Computed values

We ran HSE06 with r2SCAN's spin-orbit shift on a LaOBr/Bi2Se3 van der Waals heterostructure and found that its calculated band gap of LaOBr is 5.54 eV.

We ran HSE06 with r2SCAN's spin-orbit shift on an YOBr/Bi2Te2S van der Waals heterostructure and found that its calculated band gap of YOBr is 5.89 eV.